DFT results

Compound	Symmetry	System	Theory	Result
GeSi4C	#44	+1.6% uniaxial strain along [010]	r²SCAN	average DOS within approximately ±0.2 eV of the Fermi level 0.015 states/eV per atom; strain energy 3.043 meV/atom; applied uniaxial stress (σ > 0 for tension) 3.527 GPa
Ta4Co5	#139	-	WC	average DOS within approximately ±0.2 eV of the Fermi level 0.982 states/eV per atom
NbPdGe	#187	on the lattice of HfPdGe	r²SCAN	average DOS within approximately ±0.2 eV of the Fermi level 0.722 states/eV per atom; ⟨vF⟩ 2.905 10⁵ m/s; Drude ħω_p (rms average over x, y and z) 3.651 eV; intraband plasma energy for polarisation parallel to the basal plane 3.418 eV; Drude plasma frequency for light polarized along c 4.076 eV; direction-averaged ρλ 13.11 10⁻¹⁶ Ω m²
ThCr2Si2-type SrCo2Si2	-	-	r2SCAN+rVV10	average DOS within approximately ±0.2 eV of the Fermi level 0.341 states/eV per atom
La2PdSn3	Cm	-	WC	average DOS within approximately ±0.2 eV of the Fermi level 0.627 states/eV per atom
VPt	#11	on the lattice of VNi	GGA-PBEsol	average DOS within approximately ±0.2 eV of the Fermi level 0.746 states/eV per atom; ⟨vF⟩ 4.009 10⁵ m/s
V4GaGeC2 (11-20)	#187	7.3 Å film	r2SCAN+D3(BJ)	average DOS within approximately ±0.2 eV of the Fermi level 0.748 states/eV per atom
Ti2NbSi6 (001)	#21	19.7 Å film	rev-vdW-DF2	average DOS within approximately ±0.2 eV of the Fermi level 0.453 states/eV per atom
MgSn2Bi2	R-3m	-	HSE	average DOS within approximately ±0.2 eV of the Fermi level 0.288 states/eV per atom
NbMoSi2	#156	-	HSE	average DOS within approximately ±0.2 eV of the Fermi level 0.359 states/eV per atom
YNb2Al4	#139	-	GGA-PBEsol	average DOS within approximately ±0.2 eV of the Fermi level 0.557 states/eV per atom; Voigt–Reuss–Hill shear modulus 79.45 GPa; E_Hill 194.9 GPa; elastic modulus C11 210.3 GPa; elastic modulus C12 91.37 GPa; elastic modulus C13 68.06 GPa
Hg5Cu3	#123	-	GGA-PBEsol	average DOS within approximately ±0.2 eV of the Fermi level 0.323 states/eV per atom
CaIrNiSi2	#119	-	PBEsol+SOC	average DOS within approximately ±0.2 eV of the Fermi level 0.546 states/eV per atom
TlSnSe3	P-31m	-	r2SCAN+rVV10	average DOS within approximately ±0.2 eV of the Fermi level 0.083 states/eV per atom
layered perovskite Sr2VO4	-	+0.75% biaxial strain in the (001) plane	r²SCAN	average DOS within approximately ±0.2 eV of the Fermi level 0.327 states/eV per atom; spin polarisation of the electronic states near the Fermi level 98.53 %; maximum spin magnetic moment on a single atom 0.998 μB; strain energy 1.145 meV/atom; mean in-plane stress σ∥ (positive = tensile) 1.765 GPa
Sc2RuAl3 (10-10)	#194	13.7 Å film	GGA-PBEsol	average DOS within approximately ±0.2 eV of the Fermi level 0.780 states/eV per atom